Calculations on HfNi12Zn3 [Im-3m, cubic] with r2SCAN yield a net magnetic moment μ of 0.27 μB/atom. With r2SCAN, we obtain for tetragonal SrBi2Ta2O9 an electron band mass of 0.50 m_0. With r2SCAN, we obtain for ZrRhGa [P-62m, hexagonal] a modulus of elasticity in shear of 47.3 GPa, an elastic modulus of 129 GPa, a Poisson's ratio σ of 0.37, a mass per unit volume of 8.65 g/cm3, an incompressibility K of 155 GPa and a universal anisotropic index of 2.6. Calculations on YSc3Al4 [Pmma, orthorhombic] with r2SCAN yield a modulus of elasticity in shear of 48.9 GPa, an elastic modulus of 121 GPa, a Poisson's ratio σ of 0.24, a mass per unit volume of 3.39 g/cm3, an incompressibility K of 76.3 GPa and a universal anisotropic index of 1.1. Calculations on Sc6RuGa2 [P-62m, hexagonal] with r2SCAN yield an electric field gradient Vzz at Ru of 9.24 ×10²¹ V/m², an EFG asymmetry parameter η at the Ru site of 0.00, a magnitude of e²qQ/h at the Ru site of 103 MHz, a frequency of the uppermost Ru NQR line of 30.8 MHz, an electric field gradient Vzz at Ga of 8.90 ×10²¹ V/m² and an EFG asymmetry parameter η at the Ga site of 0.00. Calculations on MgS(100) on Sb2Se3(100) with r2SCAN+rVV10 yield a separation work of 0.31 J m⁻², a shortest nearest-neighbour distance across the interface of 2.74 Å and an interface dipole of 0.07 eV. With a learned potential, we obtain for amorphous Ge17Sb17Te66 a ρ_mass of 5.711 g/cm3, a total atomic number density of 29.330 atoms/nm³ and a mean coordination number ⟨r⟩ of 2.941. With the RPA on formation and cohesion (on r2SCAN's orbitals), we obtain for Cu3SI2 [Imm2] a RPA formation energy of -0.24 eV/atom and an E_coh (RPA) of 2.72 eV/atom. With r2SCAN, we obtain for LaSb2O [Pmn2_1, orthorhombic] an avg. imaginary dielectric constant from band-to-band transitions (800–2500 nm) of 40.7, a spectrally averaged (700–1350 nm) volume-normalised absorption of a small nanosphere in water of 2.1 μm² per μm³ and a spectrally averaged (400–700 nm) volume-normalised absorption of a small nanosphere in water of 15.2 μm² per μm³. With PET-MAD-S 1.6 (machine-learned potential), we obtain for TiW3 [P4/mmm] a formation enthalpy of -0.09 eV/atom. With RS-DDH, we obtain for YbHBr [P4/nmm, tetragonal] (remark: 4f levels left out) a calculated electronic band gap of 5.94 eV. With r2SCAN, we obtain for Si on Zn's site next to Sn on Zn's site in wurtzite ZnO [P63mc] (remark: Si_Zn–Sn_Zn(+4) may not be converged) a metastable transition level (+4/+3) above Ev of 0.72 eV.